Calculated properties

Within r²SCAN, Bi1 In1 Se2 [R3m, rhombohedral] is found to have a Fröhlich α for holes of 0.57 and a dimensionless Fröhlich coupling strength for conduction electrons of 0.55.